stannite Cu2CdSiTe4 [I-42m]
functional: DFT-PBEsol
shear modulus (Hill average): 22.82 GPa
Young's modulus (Hill average): 60.27 GPa
elastic constant C11: 75.99 GPa
elastic constant C12: 46.79 GPa
elastic constant C13: 46.31 GPa